## amorphous Si85Sc9Ta6 oxynitride with 18% N
r²SCAN results
remark: a learned potential made the glass
formation energy: -2.574 eV/atom

## a-(Al<sub>2</sub>O<sub>3</sub>)<sub>0.419</sub>(SiO<sub>2</sub>)<sub>0.387</sub>(Ta<sub>2</sub>O<sub>5</sub>)<sub>0.194</sub>
r²SCAN results
remark: a learned potential made the glass
formation energy: -3.012 eV/atom

## a-Si<sub>0.57</sub>Al<sub>0.43</sub>O<sub>0.968</sub>N<sub>0.545</sub>
r²SCAN results
remark: a learned potential made the glass
formation energy: -2.245 eV/atom

## a-(SiO<sub>2</sub>)<sub>0.65</sub>(SrO)<sub>0.35</sub>
r²SCAN results
remark: a learned potential made the glass
formation energy: -3.069 eV/atom

## amorphous Ge18Ga12Se70
r²SCAN+D3 results
remark: a learned potential made the glass
formation energy: -0.260 eV/atom

## a-(Al<sub>2</sub>O<sub>3</sub>)<sub>0.521</sub>(SiO<sub>2</sub>)<sub>0.347</sub>(Sc<sub>2</sub>O<sub>3</sub>)<sub>0.132</sub>
r²SCAN results
remark: a learned potential made the glass
formation energy: -3.161 eV/atom

## a-Ge<sub>21</sub>Si<sub>5</sub>Te<sub>74</sub>
r²SCAN+D3 results
remark: a learned potential made the glass
formation energy: 0.057 eV/atom

## a-Ge<sub>30</sub>Si<sub>6</sub>Se<sub>64</sub>
r²SCAN+D3 results
remark: a learned potential made the glass
formation energy: -0.228 eV/atom

## amorphous Si53Al32Sc15 oxynitride with 20% N
r²SCAN results
remark: a learned potential made the glass
formation energy: -2.660 eV/atom

## a-Si<sub>0.39</sub>Al<sub>0.32</sub>Sc<sub>0.21</sub>La<sub>0.08</sub>O<sub>1.43</sub>N<sub>0.177</sub>
r²SCAN results
remark: a learned potential made the glass
formation energy: -2.982 eV/atom

## a-Ga<sub>6</sub>Ge<sub>32</sub>Sb<sub>13</sub>Se<sub>49</sub>
r²SCAN+D3 results
remark: a learned potential made the glass
formation energy: -0.173 eV/atom